[WC] monoclinic In2GaP2Bi (space group Cm, monoclinic): density of electronic states g(E) within roughly 0.2 eV on either side of the Fermi level = 0.060 states/eV per atom
[AM05] monoclinic Mg2ZnAl2 (space group P2/m, monoclinic) (remark: doubtful): density of electronic states g(E) within roughly 0.2 eV on either side of the Fermi level = 0.386 states/eV per atom
[DFT (r2SCAN)] orthorhombic TaWMo4 (space group Cmmm, orthorhombic): density of electronic states g(E) within roughly 0.2 eV on either side of the Fermi level = 0.451 states/eV per atom
[MS0] tetragonal CoPt2Pd5 (space group I4/mmm, tetragonal) (remark: doubtful): density of electronic states g(E) within roughly 0.2 eV on either side of the Fermi level = 1.315 states/eV per atom, spin polarization near the Fermi level = -34.53 %
[DFT (r2SCAN)] tetragonal In2PdNi (space group P4/mmm, tetragonal): density of electronic states g(E) within roughly 0.2 eV on either side of the Fermi level = 0.395 states/eV per atom, Fermi velocity averaged over the Fermi surface = 8.367 10⁵ m/s
[DFT (r2SCAN)] hexagonal Ti3Ir2NiGa3 (space group P-62m, hexagonal): density of electronic states g(E) within roughly 0.2 eV on either side of the Fermi level = 0.216 states/eV per atom
[hybrid DFT (HSE06)] hafnium lead carbide MAX phase, ε_biax = +0.75% in the (0001) plane: density of electronic states g(E) within roughly 0.2 eV on either side of the Fermi level = 0.316 states/eV per atom, strain-induced change in total energy = 2.033 meV per atom, mean biaxial stress (tension positive) = 2.349 GPa
[DFT (PBEsol)] hexagonal Zr2As (space group P-62m, hexagonal): density of electronic states g(E) within roughly 0.2 eV on either side of the Fermi level = 0.846 states/eV per atom
[TM] rhombohedral MgHf2C(11-20) surface (space group R-3m, rhombohedral), 4.9 Å slab: density of electronic states g(E) within roughly 0.2 eV on either side of the Fermi level = 1.111 states/eV per atom
[PBEsol+D3(BJ)] cubic SrTl (space group Pm-3m, cubic): density of electronic states g(E) within roughly 0.2 eV on either side of the Fermi level = 0.578 states/eV per atom, Fermi velocity averaged over the Fermi surface = 7.820 10⁵ m/s
[hybrid DFT (HSE06)] SrMg2Sn2 (space group I4/mmm): density of electronic states g(E) within roughly 0.2 eV on either side of the Fermi level = 0.243 states/eV per atom
[DFT-LDA] Sc2IrAg (space group P4/mmm): density of electronic states g(E) within roughly 0.2 eV on either side of the Fermi level = 0.702 states/eV per atom, Fermi velocity averaged over the Fermi surface = 3.571 10⁵ m/s